First-principles data

When Zn2InPN4 (Pmn21) is calculated with HSE06, the computed band gap is 2.86 eV.
When C4 V3 Zr1 (R$\bar{3}$m, No. 166) is calculated with HSE06, the computed band gap is 0.00 eV.
When As2 S3 (Pmn2$_1$, No. 31) (in the unit cell of P$_2$S$_3$) is calculated with MS0, the computed band gap is 1.28 eV. In the lab, unstrained As2 S3 (phase not stated) shows a band gap of 2.5 eV (single crystal, indirect, optical absorption).
We ran HSE06 on Bi2 Pb1 S4 (R$\bar{3}$m, No. 166) and found that its computed band gap is 1.37 eV.